Calculated properties

- ZrMnPt6 [P4/mmm]: DFT (r2SCAN) ⟨q_Bader⟩(Zr) 1.95 e, ⟨q_Bader⟩(Mn) 1.11 e, ⟨q_Bader⟩(Pt) -0.51 e